- hexagonal MnNi (P-6m2, No. 187): DFT-PBEsol (remark: not the ground state; doubtful) cell volume V (2 atoms) 20.53 Å³
- WGa12 (Im-3): DFT-PBEsol cell volume 429.8 Å³, number of atoms in the cell 26
- orthorhombic Dy2Ni3Si6 (Cmmm, No. 65): DFT-PBE unit-cell volume 352.4 Å³, number of formula units Z 2
- orthorhombic Ra2MgO3 (Immm, No. 71): r²SCAN+rVV10 unit cell volume (12 atoms) 226.1 Å³
- hexagonal Ti2WC2Si (P-6m2, No. 187): DFT (r2SCAN) unit cell volume 142.8 Å³, number of atoms in the cell 12
- hexagonal RbV3Sb5 (P6/mmm, No. 191): r²SCAN+rVV10 unit cell volume 237.2 Å³, number of atoms in the cell 9
- La5ScAs2S (Cm): DFT (r2SCAN) conventional cell volume 524.9 Å³, number of atoms in the cell 18
- Sn2CGe (P3m1): PET-OMat-S (machine-learned potential) unit cell volume 91.09 Å³, number of atoms in the cell 4
- monoclinic Pt3NiGeSi3 (Pm, No. 6): DFT-PBEsol volume of the unit cell 115.6 Å³, number of atoms in the cell 8
- NaLuAs2O6 (R3): DFT (r2SCAN) cell volume (hexagonal axes, Z = 3) 402.9 Å³, volume per atom 13.43 Å³
- tetragonal Ti3WCo2 (P4/mmm, No. 123): optB88-vdW volume of the unit cell (6 atoms) 84.17 Å³
- tetragonal RbInBr2 (P4/mmm, No. 123): r²SCAN+rVV10 volume of the unit cell 149.6 Å³, number of atoms in the cell 4
- PbSnSe2 (R-3m): DFT (LDA) volume of the conventional unit cell (hexagonal axes) 316.1 Å³, number of formula units Z 3
- monoclinic BaRh2Ge2 (P2_1/c, No. 14): DFT (r2SCAN) volume of the unit cell (Z = 4) 436.0 Å³
- tetragonal Th2Ag (I4/mcm, No. 140): DFT-PBEsol unit cell volume 321.1 Å³, number of atoms in the cell 12, volume per atom 26.76 Å³
- PbY2O5 (Pnma): DFT (r2SCAN) cell volume V (32 atoms) 454.4 Å³